First-principles data

We ran DFT (r2SCAN) on RaCrN3 (space group P21/m, No. 11) and found that its absolute value of the spin moment μS at the Cr site (SOC included) is 1.17 μB, its absolute value of the spin moment μS at the N site (SOC included) is 0.13 μB and its total spin magnetic moment with spin-orbit coupling is 1.00 μB per formula unit.
We ran DFT (r2SCAN) on NaPuAs2O7 (space group P1, No. 1) and found that its absolute value of the spin moment μS at the Pu site (SOC included) is 2.36 μB.